Simulation summary

With r2SCAN+rVV10, we obtain for Na3SnBi2 (space group Pmma) a volume of the conventional unit cell (12 atoms) of 323.8 Å³.
With MACE-MPA-0 (machine-learned potential), we obtain for MgCuO2 (space group P-6m2) a volume of the conventional unit cell of 44.74 Å³ and a number of atoms in the cell of 4.
Calculations on Ba2ZrSnO6 (space group P4/mmm) with PET-MAD-S 1.6 (machine-learned potential) yield a volume of the conventional unit cell of 144.9 Å³, a number of formula units Z of 1 and a volume per atom of 14.49 Å³.
Calculations on LiS (lithium disulfide) (space group P63/mmc) with BEEF-vdW yield a volume of the conventional unit cell (8 atoms) of 132.1 Å³.
With PBEsol, we obtain for SrAu2Ga (space group R-3m) a volume of the conventional unit cell (hexagonal axes, 12 atoms) of 277.2 Å³.
Calculations on In4GaAs5 (space group Imm2) with PBEsol yield a volume of the conventional unit cell (20 atoms) of 540.3 Å³.
With r2SCAN, we obtain for Rh4Hg3Sn (space group Im-3m) a volume of the conventional unit cell of 266.6 Å³, a number of atoms in the cell of 16 and a volume per atom of 16.66 Å³.
Calculations on marcasite-type osmium diphosphide with revPBE yield a volume of the conventional unit cell (Z = 2) of 90.48 Å³ and a volume per atom of 15.08 Å³.
Calculations on Ba3SeS2 (space group C2/c) with r2SCAN+rVV10 yield a volume of the conventional unit cell of 810.5 Å³ and a number of atoms in the cell of 24.
Calculations on La3Ni2Sn4 (space group C2/m) with r2SCAN yield a volume of the conventional unit cell of 457.0 Å³ and a number of formula units Z of 2.
With MACE-MPA-0 (machine-learned potential), we obtain for Cr3Co3Ge2 (space group P-6m2) a volume of the conventional unit cell (8 atoms) of 92.80 Å³ and a volume per atom of 11.60 Å³.
Calculations on Sr24Ca7MgO32 (space group R3m) with PBE0 yield a volume of the conventional unit cell (hexagonal axes) of 3141 Å³ and a number of atoms in the cell of 192.